DFT results

According to r2SCAN, Mg2Ag2Ga (Cmc21) has an interband ε2 (3 eV) of 9.0 and an interband ε2 (5 eV) of 2.3.